First-principles data

[r2SCAN+SOC] Hg2Nb2O7 (Fd-3m, #227): unit cell volume = 1151 Å³, number of atoms in the cell = 88
[r2SCANh] Sr24InSb8O3(BO3)7 (P-6m2, #187): unit-cell volume (64 atoms) = 1385 Å³
[r2SCAN+rVV10] LaCuO2Br (Cmcm, #63): cell volume = 376.8 Å³, number of formula units Z = 4
[SevenNet-l3i5 (machine-learned potential)] Cr3Pt (P6_3/mmc, #194): unit cell volume (8 atoms) = 102.7 Å³, volume per atom = 12.84 Å³
[r2SCAN] Gd2Ni2Al (Immm, #71): cell volume = 189.3 Å³, number of formula units Z = 2
[LDA] Pb3CdTe4 (P4/mmm, #123): volume of the unit cell = 245.9 Å³, number of atoms in the cell = 8
[r2SCAN] Ag2CrO4 (Cmcm, #63): cell volume = 385.9 Å³, number of atoms in the cell = 28
[r2SCAN] Ta2WMo2 (Fmmm): conventional cell volume (Z = 4) = 332.2 Å³
[r2SCAN+rVV10] Tl2TeS3 (Pnma, #62): unit cell volume = 652.6 Å³, number of formula units Z = 4
[r2SCAN+rVV10] Mg2In4Se3S5 (Cm, #8): unit cell volume (28 atoms) = 657.7 Å³
[rev-vdW-DF2] VZrPt2S8 (P3m1, #156): cell volume = 229.3 Å³, number of atoms in the cell = 12, volume per atom = 19.11 Å³
[PET-OMat-S (machine-learned potential)] SnSi2 (I4_1/amd, #141): cell volume = 301.0 Å³, number of formula units Z = 4, volume per atom = 25.08 Å³
[PBEsol] Pb2RuSnO6 (P4/mmm, #123): volume of the unit cell = 128.4 Å³, number of atoms in the cell = 10
[r2SCAN] CoSc7Br12 (R-3, #148): volume of the unit cell (hexagonal axes) = 1621 Å³, number of atoms in the cell = 60
[PET-MAD-S 1.6 (machine-learned potential)] Cs2GeBr4 (I4/mmm, #139): volume of the unit cell (14 atoms) = 547.3 Å³
[PBE+D3] LiNO3 (R-3c, #167): volume of the conventional unit cell (hexagonal axes) = 289.5 Å³, number of atoms in the cell = 30